compound & space group & system & functional & remark & ΔE_sub [eV] \\
\hline
S4Ti5 & #87 & selenium substituting for sulfur, substituted fraction x = 1/12 & SOGGA & doubtful: it includes the strain energy of another functional's geometry & 0.6 \\
PdAu4Ag4 & I4/mmm & Li substituting for Ag, 1 in 12 & DFT (PBEsol) & - & -1.0 \\
CaRu4Sn6 & #121 & bismuth substituting for tin (site 1 of 2), substituted fraction x = 1/18 & DFT (PBEsol) & - & 0.3 \\
HgRb2SnTe4 & #121 & cesium substituting for rubidium, substituted fraction x = 1/8 & DFT (PBEsol) & - & -0.1 \\